α-silver(II) fluoride (Pbca, #61) by vdW-DF → cell volume 188.3 Å³, number of formula units Z 4, volume per atom 15.69 Å³
CdZn6O7 (C2/m) by LDA → volume of the conventional unit cell (Z = 2) 272.1 Å³
NiTeO (P4/nmm, #129) by OFR2 → conventional cell volume (Z = 2) 105.1 Å³
In3Ni4Si3 (Pm, #6) by PBEsol → unit cell volume (10 atoms) 148.9 Å³
Cs2ZnFeC6N6 (Fm-3m, #225) by r²SCAN+rVV10 → cell volume V 1094 Å³, number of formula units Z 4
Sn2SrBaTe4 (P2/m, #10) by r²SCAN → unit cell volume (8 atoms) 295.5 Å³
TiSiC2 (P-4m2, #115) by LDA → cell volume (4 atoms) 45.60 Å³
CuInO (Cmme, #67) by PW91 → cell volume (Z = 4) 216.4 Å³
orthorhombic NiTiSi (Pnma, #62) by PBEsol → cell volume V 153.6 Å³, number of formula units Z 4, volume per atom 12.80 Å³
Ni4TiZr3Ge4 (P-43m, #215) by HSE06 → volume of the conventional unit cell 193.9 Å³, number of atoms in the cell 12, volume per atom 16.16 Å³
SnGa4Se7 (Pc, #7) by r²SCAN+rVV10 → volume of the unit cell 632.9 Å³, number of atoms in the cell 24, volume per atom 26.37 Å³
SiGe (Cmc2_1, #36) by Tersoff (force field) → volume of the conventional unit cell (8 atoms) 170.2 Å³, volume per atom 21.27 Å³
VCrIr6 (Fm-3m) by PBEsol → cell volume 433.9 Å³, number of formula units Z 4
ScHf2ZrC2N2 (P21/m) by r²SCAN → unit-cell volume (16 atoms) 194.2 Å³
InCu2Pd5La2 (P4/mbm, #127) by r²SCAN → cell volume (Z = 2) 365.4 Å³
RuScP (P-62m, #189) by HSE06 → volume of the unit cell (Z = 3) 132.5 Å³
InAlN2 (R3m) by AM05 → cell volume V (hexagonal axes) 310.3 Å³, number of formula units Z 6
Zr2W3Si4 (C2/m, #12) by r²SCAN → unit cell volume (Z = 2) 285.2 Å³
Ta2HfNiO8 (P2, #3) by MACE-MPA-0 (machine-learned potential) → volume of the conventional unit cell 141.7 Å³, number of atoms in the cell 12, volume per atom 11.81 Å³
Th3P4-type hafnium(IV) nitride by PET-OMAD-S (machine-learned potential) → unit cell volume 293.2 Å³, number of formula units Z 4
CoSn2 (I4/mcm) by OFR2 → unit cell volume (12 atoms) 213.4 Å³
TiVSn2O8 (Immm) by PBE0 → unit cell volume 263.5 Å³, number of atoms in the cell 24, volume per atom 10.98 Å³
ZnB4Sb3 (P-1) by r²SCAN+rVV10 → unit-cell volume 861.6 Å³, number of formula units Z 6, volume per atom 17.95 Å³
SnAu2SrS4 (I222, #23) by PBEsol → volume of the conventional unit cell (Z = 2) 391.6 Å³
HfTi3Si4 (Pm) by PET-OMAD-S (machine-learned potential) → volume of the conventional unit cell (8 atoms) 120.8 Å³
SnTlAsF6 (P3, #143) by r²SCAN+rVV10 → unit cell volume 156.7 Å³, number of formula units Z 1
UNa4O5 (I4/m, #87) by SOGGA11 → unit cell volume 299.3 Å³, number of formula units Z 2
Au6ScY (Pmm2, #25) by r²SCAN → volume of the unit cell 151.2 Å³, number of atoms in the cell 8
Ruddlesden-Popper Al2La2SrO7 by HSE06 → unit cell volume 287.5 Å³, number of atoms in the cell 24
ZrAuGe2 (P4/nmm) by HSE06 → cell volume V (8 atoms) 144.1 Å³, volume per atom 18.02 Å³
2H-gadolinium diiodide by r²SCAN+rVV10 → unit-cell volume (6 atoms) 218.6 Å³, volume per atom 36.44 Å³
CuPt-ordered Ga2PAs (R3m, #160) by GFN1-xTB (tight binding) → unit-cell volume (hexagonal axes) 277.9 Å³, number of formula units Z 3, volume per atom 23.16 Å³